Calculated properties

r2SCAN+D4 run on C3H6S4 [P1] finished: magnetic moment = 0.00 μB/formula unit
DFT (r2SCAN) run on SrPd2In5 [Immm] finished: net moment = 0.00 μB per formula unit
DFT (PBEsol) run on Sc3TcOs4 [Im-3m] finished: magnetic moment = 0.00 μB per formula unit
DFT (r2SCAN) run on Sc2CoPd [P4/mmm] (remark: other calculations of this phase find no net moment) finished: magnetic moment per formula unit = 0.79 μB
DFT (r2SCAN) run on Zr4HO [I41md] finished: total magnetic moment = 0.00 μB per formula unit
HSEsol run on AgNi5 [Pmmm] (remark: doubtful: the cell isn't fully relaxed; another spin order may be lower) finished: net moment = 4.32 μB/formula unit
DFT (r2SCAN) run on Nb6Mn6BeSi3As2 [P3] finished: total magnetic moment per formula unit = 0.00 μB
DFT (r2SCAN) run on CaCdVO3Te [P1] finished: total magnetic moment = 0.00 μB per formula unit
DFT (r2SCAN) run on B2S3 (boron trisulfide) [I213] finished: net magnetic moment = 0.00 μB/formula unit
DFT (r2SCAN) run on K2RuNbO6 [P4/mmm] finished: magnetic moment per formula unit = 0.00 μB
BEEF-vdW run on Ti5VAg8 [Cmmm] (remark: not the ground state) finished: magnetic moment = 2.16 μB per formula unit
DFT (r2SCAN) run on SrRhF6 [Fm-3m] finished: magnetic moment = 0.00 μB/formula unit
DFT (r2SCAN) run on Hf4Mn2In5 [P2/m] finished: net magnetic moment = 4.46 μB/formula unit
r2SCAN+rVV10 run on Ag2TeO2 [P21/c] finished: total magnetic moment = 0.00 μB/formula unit
r2SCAN+U run on Ca2CoTaO6 [R-3] finished: net magnetic moment = 0.00 μB per formula unit
r2SCAN+rVV10 run on Na2La2SnSe5 [C2/m] finished: net moment per formula unit = 0.00 μB
r2SCAN+rVV10 run on K2PdAs2 [Cmcm] finished: total spin moment = 0.00 μB per formula unit
SOGGA run on V3InO6 [R3] (remark: another spin order may be lower) finished: net magnetic moment = 6.0 μB/formula unit
DFT (r2SCAN) run on Ti2GeO2 [C2/m] (remark: the magnetic order is undecided) finished: total spin moment = 0.00 μB/formula unit
DFT (PBE) run on Mn3Ir3Sn2 [P4mm] (remark: another spin order may be lower) finished: total spin moment = 8.22 μB per formula unit
DFT (PBE) run on Mn3Pd9B5 [P-62m] (remark: another spin order may be lower) finished: net magnetic moment = 4.17 μB/formula unit
DFT (PBE) run on Zr2CuAl5 [I4/mmm] finished: net moment per formula unit = 0.00 μB
DFT (r2SCAN) run on Nb3Fe4ZnSb4 [R3m] finished: net magnetic moment = 0.00 μB/formula unit
DFT (r2SCAN) run on Hf3Pd2Te [I4/mmm] (remark: the magnetic order is undecided) finished: magnetic moment per formula unit = 0.00 μB
DFT (r2SCAN) run on Sr3Si2As4 [C2/c] finished: net magnetic moment = 0.00 μB per formula unit
DFT (r2SCAN) run on Lu2BeO4 [I4/mmm] finished: total magnetic moment per formula unit = 0.00 μB
PW91 run on EuSnNSb [P3m1] (remark: another spin order may be lower) finished: net moment = 7.12 μB/formula unit
DFT (r2SCAN) run on Ti3Pd [Pm-3n] (remark: the magnetic order is undecided) finished: magnetic moment = 0.51 μB per formula unit
B3LYP run on CoGa3 [P42/mnm] finished: total magnetic moment per formula unit = 0.00 μB
DFT (LDA) run on CoFe [P-3m1] finished: net magnetic moment = 4.22 μB per formula unit
DFT (r2SCAN) run on Hf2ReAl [P4/mmm] finished: total spin moment = 0.00 μB/formula unit
r2SCAN+rVV10 run on Mg3W4Se4S4Cl6 [P-3] finished: net magnetic moment = 0.00 μB per formula unit